Calculations on a fluorine atom occupying an oxygen lattice site complexed with a nitrogen atom occupying an oxygen lattice site in C-type Y2O3 with HSE yield a metastable transition level above valence band (0/-1) of 5.41 eV, a metastable transition level below conduction band (0/-1) of 0.25 eV, a metastable transition level above valence band (-1/-2) of 5.30 eV and a metastable transition level below conduction band (-1/-2) of 0.36 eV.

With r²SCAN, we obtain for Cr4 In1 S8 (F-43m, cubic) a colour CIELAB (L*) of 61, a colour CIELAB (a*) of -3, a colour CIELAB (b*) of 0.00 and a colour CIELAB (C*) of 3.

With r²SCAN, we obtain for Br3 Fr4 I1 (Cmmm, orthorhombic) (remark: without LO-TO splitting) a highest zone-center phonon frequency of 77 cm-1.

With r²SCAN, we obtain for CaMg9Pt2 (I41/amd) a resistivity times mean free path along worst axis of 19.8 ×10⁻¹⁶ Ω m².

With r²SCAN+rVV10, we obtain for Ge1 O4 Sn2 (P2_1, monoclinic) a density of 5.91 g/cm³, an energy above competing phases of 63 meV/atom and a cohesive energy of 4.81 eV/atom.

With r²SCAN+rVV10 with HSE06 band edges, we obtain for the γ-AgI(110)/half-Heusler NdPdBi(110) heterointerface (remark: 4f levels left out) a valence offset (film less substrate) of -1.75 eV and a conduction offset (film less substrate) of 0.311 eV.

Calculations on lacunar spinel GaTi4S8 with HSE yield a calculated band gap of 0.7 eV.

With r²SCAN, we obtain for Dy1 O8 Rb1 S2 (Pnna, orthorhombic) (remark: 4f levels left out) a calculated band gap of 6.5 eV.